At the GGA-PBEsol level, Mn substituting for Ni (4-fold site) in CaLa2Ni4Ga2 in C2/m (1 in 12) shows a ΔE_sub of 1.24 eV.